crystal, space group, functional, result
CaSc2, P4/nmm, r²SCAN, J_s 0.049 T; electron spin polarisation at ε_F -35 %
Hf₃ScSi₄, Pm, r²SCAN, 3d orbital population per Sc atom (occupied states) 2.1; Sc 3d-band center vs. E_F (occupied states) -2.01 eV; 5d orbital population per Hf atom (occupied states) 3.3; Hf 5d-band center vs. E_F (occupied states) -2.50 eV; 3p orbital population per Si atom (occupied states) 2.9; Si 3p-band center vs. E_F (occupied states) -3.83 eV